{"formula": "cesium copper indium sulfide Cs2Cu3InS4", "sg": "#21", "xc": "DFT (r2SCAN)", "ΔHf [eV/atom]": -0.78}
{"formula": "CdHg3Se4", "sg": "P-43m", "xc": "DFT (LDA)", "calculated energy band gap [eV]": 0.00}